Mg6ZrO8 (magnesium zirconium oxide) (space group Fm-3m, No. 225) was studied in PBEsol+U+D3(BJ)-ATM, where its unit-cell volume (60 atoms) equals 618.2 Å³. Within SevenNet-l3i5 (machine-learned potential), CdZn4O5 (space group Immm) is found to have a unit cell volume of 218.8 Å³ and a number of atoms in the cell of 20.